DFT results

Crystal	Symmetry	Functional	Intraband plasma frequency [eV]	RMS Fermi velocity [×10⁵ m/s]	Product of resistivity and mean free path [×10⁻¹⁶ Ω m²]	Smallest intraband plasma frequency [eV]	ħω_p (max) [eV]	Resistivity × MFP along the best axis [×10⁻¹⁶ Ω m²]
Y<sub>2</sub>NiSn<sub>3</sub>	Cm	r2SCAN	2.76	3.20	22.0	2.52	3.00	17.2
Ca<sub>3</sub>Y<sub>3</sub>MgTe<sub>8</sub>	R-3m	r²SCAN+rVV10	2.32	5.35	49.1	2.20	2.38	47.4